Simulation summary

Boltzmann equation in the hybrid HSE06 gives ErHS in P-6m2, hexagonal (temperature: 300, grain: 20) a mean phonon thermal conductivity at 300 K from Boltzmann transport with the HSE06 hybrid functional of 22.81 W m-1 K-1, a lattice thermal conductivity along the least conductive direction at 300 K (BTE, HSE06) of 20.95 W m-1 K-1, an anisotropy factor κ<sub>lat</sub>(max)/κ<sub>lat</sub>(min) at T = 300 K from the BTE with the HSE06 hybrid functional of 1.13, a HSE06-BTE average phonon linewidth normalized by frequency at 300 K of 0.46 %, a relative coherence contribution to the lattice thermal conductivity at 300 K (BTE, HSE06) of 0.07 % and a directionally averaged HSE06 κ<sub>L</sub> at 300 K with 20 nm grains of 5.2 W m-1 K-1.
Boltzmann equation in the hybrid HSE06 predicts that Mg2CuAgSb2 in I-4c2 (temperature: 300) (remark: k-mesh untested) has a mean phonon thermal conductivity at 300 K from Boltzmann transport with the HSE06 hybrid functional of 0.88 W m-1 K-1, a lattice thermal conductivity along the least conductive direction at 300 K (BTE, HSE06) of 0.85 W m-1 K-1 and an anisotropy factor κ<sub>lat</sub>(max)/κ<sub>lat</sub>(min) at T = 300 K from the BTE with the HSE06 hybrid functional of 1.05.
Boltzmann equation in the hybrid HSE06 predicts that CsTa3O8 in Cmcm (temperature: 300) has a mean phonon thermal conductivity at 300 K from Boltzmann transport with the HSE06 hybrid functional of 2.79 W m-1 K-1, a lattice thermal conductivity along the least conductive direction at 300 K (BTE, HSE06) of 0.97 W m-1 K-1, an anisotropy factor κ<sub>lat</sub>(max)/κ<sub>lat</sub>(min) at T = 300 K from the BTE with the HSE06 hybrid functional of 5.29, a HSE06-BTE average phonon linewidth normalized by frequency at 300 K of 2.15 % and a relative coherence contribution to the lattice thermal conductivity at 300 K (BTE, HSE06) of 8.32 %.
Boltzmann equation in the hybrid HSE06 gives chalcopyrite ZnSnN<sub>2</sub> in I-42d, tetragonal (temperature: 300) a mean phonon thermal conductivity at 300 K from Boltzmann transport with the HSE06 hybrid functional of 47.33 W m-1 K-1, a lattice thermal conductivity along the least conductive direction at 300 K (BTE, HSE06) of 45.02 W m-1 K-1, an anisotropy factor κ<sub>lat</sub>(max)/κ<sub>lat</sub>(min) at T = 300 K from the BTE with the HSE06 hybrid functional of 1.15, a HSE06-BTE average phonon linewidth normalized by frequency at 300 K of 0.41 % and a relative coherence contribution to the lattice thermal conductivity at 300 K (BTE, HSE06) of 0.85 %.
Boltzmann equation in the hybrid HSE06 predicts that fergusonite LaNbO4 in C2/c (temperature: 300) has a mean phonon thermal conductivity at 300 K from Boltzmann transport with the HSE06 hybrid functional of 3.31 W m-1 K-1, a lattice thermal conductivity along the least conductive direction at 300 K (BTE, HSE06) of 3.03 W m-1 K-1, an anisotropy factor κ<sub>lat</sub>(max)/κ<sub>lat</sub>(min) at T = 300 K from the BTE with the HSE06 hybrid functional of 1.14, a HSE06-BTE average phonon linewidth normalized by frequency at 300 K of 2.84 % and a relative coherence contribution to the lattice thermal conductivity at 300 K (BTE, HSE06) of 12.86 %.
Boltzmann equation in the hybrid HSE06 predicts that CrWO4 in C2/m (temperature: 300) (remark: without scattering by spins) has a mean phonon thermal conductivity at 300 K from Boltzmann transport with the HSE06 hybrid functional of 39.31 W m-1 K-1, a lattice thermal conductivity along the least conductive direction at 300 K (BTE, HSE06) of 26.74 W m-1 K-1 and an anisotropy factor κ<sub>lat</sub>(max)/κ<sub>lat</sub>(min) at T = 300 K from the BTE with the HSE06 hybrid functional of 2.16.
Boltzmann equation in the hybrid HSE06 predicts that AgBe2AlO4 in R-3m (temperature: 300) has a mean phonon thermal conductivity at 300 K from Boltzmann transport with the HSE06 hybrid functional of 62.73 W m-1 K-1, a lattice thermal conductivity along the least conductive direction at 300 K (BTE, HSE06) of 25.93 W m-1 K-1, an anisotropy factor κ<sub>lat</sub>(max)/κ<sub>lat</sub>(min) at T = 300 K from the BTE with the HSE06 hybrid functional of 3.13, a HSE06-BTE average phonon linewidth normalized by frequency at 300 K of 0.50 % and a relative coherence contribution to the lattice thermal conductivity at 300 K (BTE, HSE06) of 0.48 %.
Boltzmann equation in the hybrid HSE06 gives ordered Sc<sub>2</sub>Te<sub>2.5</sub>S<sub>0.5</sub> in C2/m, monoclinic (temperature: 300) (remark: without scattering by electrons; metallic, and in good metals electrons carry most of the heat; the lattice part leaves out scattering by electrons, so may be too high) a mean phonon thermal conductivity at 300 K from Boltzmann transport with the HSE06 hybrid functional of 1.46 W m-1 K-1, a lattice thermal conductivity along the least conductive direction at 300 K (BTE, HSE06) of 1.00 W m-1 K-1 and an anisotropy factor κ<sub>lat</sub>(max)/κ<sub>lat</sub>(min) at T = 300 K from the BTE with the HSE06 hybrid functional of 2.06.